Calculated properties

| formula | space group | method | result |
|---|---|---|---|
| tetragonal AlIn2Y3 | #123 | r2SCAN | interband ε2 (0.5 eV) 16; interband ε2 (0.75 eV) 18; interband ε2 (1 eV) 34; interband ε2 (1.25 eV) 38; interband ε2 (1.5 eV) 37; interband ε2 (2 eV) 26 |
| orthorhombic RhYZr | #59 | r2SCAN | interband ε2 (3 eV) 16; interband ε2 (5 eV) 9.0 |
| orthorhombic AuPd6Zn5 | #71 | r2SCAN | interband ε2 (3 eV) 9.8; interband ε2 (5 eV) 5.3 |
| YbPb | P4/mmm | r2SCAN | interband ε2 (3 eV) 9.8; interband ε2 (5 eV) 6.4 |
| orthorhombic BaMgPd2 | #59 | r2SCAN | interband ε2 (3 eV) 8.5; interband ε2 (5 eV) 3.2 |
| cubic AuCu3Sn | #198 | r2SCAN | interband ε2 (3 eV) 8.5; interband ε2 (5 eV) 4.4 |
| LaRhP2 | R-3m | r2SCAN | interband ε2 (0.5 eV) 26; interband ε2 (0.75 eV) 29; interband ε2 (1 eV) 27; interband ε2 (1.25 eV) 25; interband ε2 (1.5 eV) 24; interband ε2 (2 eV) 19 |
| cubic Pt4SnSr | #216 | r2SCAN | interband ε2 (3 eV) 14; interband ε2 (5 eV) 8.4 |
| tetragonal Mn2Si2Sr | #139 | r2SCAN | interband ε2 (3 eV) 13; interband ε2 (5 eV) 8.3 |
| Sr3Ni2Cu2P4 | P-3m1 | r2SCAN | interband ε2 (0.5 eV) 26; interband ε2 (0.75 eV) 11; interband ε2 (1 eV) 9.6; interband ε2 (1.25 eV) 6.5; interband ε2 (1.5 eV) 13; interband ε2 (2 eV) 7.8 |
| trigonal Ag6PdZn10 | #162 | r2SCAN | interband ε2 (0.5 eV) 153; interband ε2 (0.75 eV) 64; interband ε2 (1 eV) 38; interband ε2 (1.25 eV) 27; interband ε2 (1.5 eV) 22; interband ε2 (2 eV) 16 |
| orthorhombic B6Hf3Nb2 | #65 | r2SCAN | interband ε2 (3 eV) 15; interband ε2 (5 eV) 11 |
| orthorhombic HfNiSi2 | #71 | r2SCAN | interband ε2 (0.5 eV) 72; interband ε2 (0.75 eV) 50; interband ε2 (1 eV) 38; interband ε2 (1.25 eV) 27; interband ε2 (1.5 eV) 23; interband ε2 (2 eV) 19 |
| Sr2PdGa3Sn4 | P-4m2 | r2SCAN | interband ε2 (3 eV) 16; interband ε2 (5 eV) 5.8 |
| tetragonal Al2Pt5Sc | #139 | r2SCAN | interband ε2 (3 eV) 21; interband ε2 (5 eV) 8.3 |
| orthorhombic AsTe2Y3 | #71 | r2SCAN+rVV10 | interband ε2 (0.5 eV) 19; interband ε2 (0.75 eV) 2.7; interband ε2 (1 eV) 5.1; interband ε2 (1.25 eV) 7.3; interband ε2 (1.5 eV) 5.6; interband ε2 (2 eV) 3.1 |
| hexagonal Al6CaY2 | #191 | r2SCAN | interband ε2 (3 eV) 15; interband ε2 (5 eV) 5.7 |
| Mg3RhPd2 | P4/mmm | r2SCAN | interband ε2 (0.5 eV) 58; interband ε2 (0.75 eV) 42; interband ε2 (1 eV) 33; interband ε2 (1.25 eV) 26; interband ε2 (1.5 eV) 22; interband ε2 (2 eV) 13 |
| cubic GaIn8Pd3 | #221 | r2SCAN | interband ε2 (0.5 eV) 117; interband ε2 (0.75 eV) 84; interband ε2 (1 eV) 40; interband ε2 (1.25 eV) 26; interband ε2 (1.5 eV) 21; interband ε2 (2 eV) 25 |
| hexagonal C2GaMo4Si | #187 | r2SCAN | interband ε2 (0.5 eV) 58; interband ε2 (0.75 eV) 30; interband ε2 (1 eV) 34; interband ε2 (1.25 eV) 29; interband ε2 (1.5 eV) 29; interband ε2 (2 eV) 22 |
| Sr2Cu3AgSn4 | P-4m2 | r2SCAN | interband ε2 (0.5 eV) 51; interband ε2 (0.75 eV) 31; interband ε2 (1 eV) 18; interband ε2 (1.25 eV) 24; interband ε2 (1.5 eV) 15; interband ε2 (2 eV) 7.3 |
| tetragonal Be2Nb2Pt | #127 | r2SCAN | interband ε2 (0.5 eV) 53; interband ε2 (0.75 eV) 44; interband ε2 (1 eV) 33; interband ε2 (1.25 eV) 31; interband ε2 (1.5 eV) 29; interband ε2 (2 eV) 28 |
| triclinic Ag6SnZn | #2 | r2SCAN | interband ε2 (3 eV) 6.1; interband ε2 (5 eV) 3.6 |
| LaMgPd5P2 | P4/mmm | r2SCAN | interband ε2 (0.5 eV) 35; interband ε2 (0.75 eV) 28; interband ε2 (1 eV) 35; interband ε2 (1.25 eV) 39; interband ε2 (1.5 eV) 39; interband ε2 (2 eV) 18 |
| tetragonal AgGa2PdSr | #119 | r2SCAN | interband ε2 (3 eV) 4.5; interband ε2 (5 eV) 5.1 |
| tetragonal Ge3Mg4SiSr2 | #115 | r2SCAN | interband ε2 (0.5 eV) 22; interband ε2 (0.75 eV) 9.5; interband ε2 (1 eV) 7.2; interband ε2 (1.25 eV) 4.8; interband ε2 (1.5 eV) 3.7; interband ε2 (2 eV) 8.3 |
| Y5Rh4Ir | P4/mmm | r2SCAN | interband ε2 (3 eV) 8.8; interband ε2 (5 eV) 10 |
| Zn6GaAl12 | R-3 | r2SCAN | interband ε2 (0.5 eV) 178; interband ε2 (0.75 eV) 52; interband ε2 (1 eV) 23; interband ε2 (1.25 eV) 15; interband ε2 (1.5 eV) 17; interband ε2 (2 eV) 37 |
| tetragonal Au4Ba2BiSn3 | #115 | r2SCAN | interband ε2 (0.5 eV) 75; interband ε2 (0.75 eV) 43; interband ε2 (1 eV) 27; interband ε2 (1.25 eV) 18; interband ε2 (1.5 eV) 17; interband ε2 (2 eV) 13 |
| orthorhombic In3Sc4Si | #25 | r2SCAN | interband ε2 (0.5 eV) 54; interband ε2 (0.75 eV) 24; interband ε2 (1 eV) 20; interband ε2 (1.25 eV) 19; interband ε2 (1.5 eV) 16; interband ε2 (2 eV) 15 |
| ScZrGa4 | Imm2 | r2SCAN | interband ε2 (0.5 eV) 49; interband ε2 (0.75 eV) 28; interband ε2 (1 eV) 27; interband ε2 (1.25 eV) 34; interband ε2 (1.5 eV) 26; interband ε2 (2 eV) 23 |
| RhAs4 | P21/c | r2SCAN | interband ε2 (0.5 eV) 24; interband ε2 (0.75 eV) 15; interband ε2 (1 eV) 17; interband ε2 (1.25 eV) 14; interband ε2 (1.5 eV) 14; interband ε2 (2 eV) 14 |